Q: What does DFT-r2SCAN give for Au5InSb (P4/mmm)?
A: The ⟨q_Bader⟩(Au) is -0.31 e, the ⟨q_Bader⟩(In) is 0.93 e and the ⟨q_Bader⟩(Sb) is 0.61 e.

Task: estimate the r2SCAN+rVV10 result for KLi2SbCl6 (R-3).
Answer: ⟨q_Bader⟩(K) 0.88 e, ⟨q_Bader⟩(Li) 0.91 e, ⟨q_Bader⟩(Sb) 1.70 e and ⟨q_Bader⟩(Cl) -0.74 e

Task: estimate the DFT-r2SCAN result for CaMg14ZnO16 (P4/mmm).
Answer: ⟨q_Bader⟩(Ca) 1.47 e, ⟨q_Bader⟩(Mg) 1.74 e, ⟨q_Bader⟩(Zn) 1.29 e and ⟨q_Bader⟩(O) -1.70 e

Task: estimate the r2SCAN+rVV10 result for UC10O2N2H10Cl4 (P-1, no. 2).
Answer: ⟨q_Bader⟩(N) -1.35 e, ⟨q_Bader⟩(H) 0.23 e, ⟨q_Bader⟩(U) 2.88 e, ⟨q_Bader⟩(C) 0.21 e, ⟨q_Bader⟩(O) -0.92 e and ⟨q_Bader⟩(Cl) -0.68 e